Calculated properties

Within PBEsol, orthorhombic Ga2MgSiAs4 (Ama2, No. 40) is found to have a unit cell volume (32 atoms) of 742.0 Å³.
Within r²SCAN, rhombohedral yttrium triformate (R3m, No. 160) is found to have a unit cell volume (hexagonal axes, Z = 3) of 368.5 Å³ and a volume per atom of 9.450 Å³.
LaY (R-3m) was studied in PET-OMat-S (machine-learned potential), where its unit cell volume (hexagonal axes, Z = 3) equals 206.8 Å³ and its volume per atom equals 34.47 Å³.
Within PBE, trigonal sodium manganese chromium chloride NaMnCrCl6 (P-31c, No. 163) is found to have a unit cell volume (18 atoms) of 398.3 Å³.
orthorhombic rubidium lithium antimonide Rb2LiSb (Cmcm, No. 63) was studied in HSEsol, where its unit cell volume equals 610.2 Å³ and its number of formula units Z equals 4.
Within r²SCAN, rhombohedral InGaAsBi (R3m, No. 160) is found to have a unit cell volume (hexagonal axes) of 1460 Å³ and a number of formula units Z of 12.
tetragonal InMgPd8Pt2Ge2 (I4/mmm, No. 139) was studied in r²SCAN, where its unit cell volume (Z = 2) equals 448.0 Å³ and its volume per atom equals 16.00 Å³.
Within MACE-MPA-0+D3(BJ) (machine-learned potential), Y2AlGaO6 (P21/c) is found to have a unit cell volume of 214.6 Å³, a number of formula units Z of 2 and a volume per atom of 10.73 Å³.
Within AM05, In3P2As (I4/mmm) is found to have a unit cell volume of 252.9 Å³ and a number of formula units Z of 2.
monoclinic tin zinc oxide SnZnO2 (C2/m, No. 12) was studied in MACE-MPA-0 (machine-learned potential), where its unit cell volume (16 atoms) equals 224.8 Å³.
Within r²SCAN, cubic Sn6SiO8 (F-43m, No. 216) is found to have a unit cell volume (60 atoms) of 1111 Å³ and a volume per atom of 18.52 Å³.
orthorhombic intermetallic Ti3Pd2Zn (Pmmm, No. 47) was studied in r²SCAN, where its unit cell volume (6 atoms) equals 92.46 Å³.
triclinic C10H5Cl2NO2 (P-1, No. 2) was studied in rVV10, where its unit cell volume (Z = 2) equals 447.1 Å³.
hexagonal Cs2W3O12Te (P63, No. 173) was studied in MS2, where its unit cell volume (36 atoms) equals 584.6 Å³.
tetragonal tantalum diarsenide (I4/mmm, No. 139) was studied in rev-vdW-DF2, where its unit cell volume (6 atoms) equals 102.1 Å³.
tetragonal Zn2TeS (I-42d, No. 122) was studied in r2SCAN+rVV10, where its unit cell volume equals 373.9 Å³ and its number of atoms in the cell equals 16.